Simulation summary

Compound & Space group & Theory & Result \\
\hline
AlSb3 & P63mc & r²SCAN+rVV10 & cell volume V (24 atoms) 941.5 Å³ \\
zinc molybdate & C2/c & LDA & cell volume V (24 atoms) 260.3 Å³ \\
Tc4Si7 & P-4c2 & r²SCAN & cell volume V 594.0 Å³; number of atoms in the cell 44 \\
ScAg2Zn & Fm-3m & TM & cell volume V (Z = 4) 272.9 Å³ \\
epsilon-Fe2N-type tungsten semicarbide & - & LDA & cell volume V (9 atoms) 108.7 Å³ \\
Sn2GeSSe5 & Cm & vdW-DF3-opt1 & cell volume V (Z = 2) 435.8 Å³; volume per atom 24.21 Å³ \\
RbLiHo2O4 & Cmcm & r²SCAN & cell volume V 457.6 Å³; number of atoms in the cell 32 \\
bismuth manganite & R3c & SevenNet-l3i5 (machine-learned potential) & cell volume V (hexagonal axes) 384.9 Å³; number of formula units Z 6 \\
Cs2AuSbCl6 & Fm-3m & r²SCAN & cell volume V 1220 Å³; number of atoms in the cell 40; volume per atom 30.49 Å³ \\
Sn3In6Te11Se & Cm & rev-vdW-DF2 & cell volume V (Z = 2) 1298 Å³ \\
Lu2Sc2N2O3 & Cm & GGA-PBEsol & cell volume V (18 atoms) 238.3 Å³ \\
Ge2Cd2STe3 & P4/mmm & SevenNet-0 (machine-learned potential) & cell volume V (8 atoms) 212.3 Å³; volume per atom 26.53 Å³ \\
NiCu2Zn3 & P4/mmm & GGA-PBEsol & cell volume V 72.54 Å³; number of atoms in the cell 6 \\
ZrSi3O8 & P3 & rigid-ion Morse (force field) & cell volume V 227.0 Å³; number of atoms in the cell 12; volume per atom 18.91 Å³ \\
LuNiGe2 & Cmcm & r²SCAN & cell volume V 270.6 Å³; number of atoms in the cell 16 \\
Mg2SeTe & P3m1 & LDA & cell volume V 114.3 Å³; number of formula units Z 1 \\
Sc4AlInN6 & C2/m & MACE-MPA-0 (machine-learned potential) & cell volume V (Z = 2) 267.7 Å³; volume per atom 11.16 Å³ \\
VHfZrNbO8 & I-4 & MACE-MPA-0 (machine-learned potential) & cell volume V (24 atoms) 268.7 Å³ \\
MgCd5Y3Ag3 & Imm2 & GGA-PBEsol & cell volume V 502.0 Å³; number of formula units Z 2 \\
Ba2Cu2O5 & Pna21 & r²SCAN & cell volume V 608.0 Å³; number of formula units Z 4 \\
cubic lithium bismuthide & - & r²SCAN+rVV10 & cell volume V 297.3 Å³; number of atoms in the cell 16; volume per atom 18.58 Å³ \\
Ba2AuP & Fm-3m & GGA-PBEsol & cell volume V 462.8 Å³; number of atoms in the cell 16; volume per atom 28.93 Å³ \\
RbCa(CO3)2 & C2/c & r²SCAN & cell volume V 576.8 Å³; number of formula units Z 4 \\
HgZn3Se4 & Cm & Stillinger-Weber (force field) & cell volume V 384.0 Å³; number of atoms in the cell 16; volume per atom 24.00 Å³ \\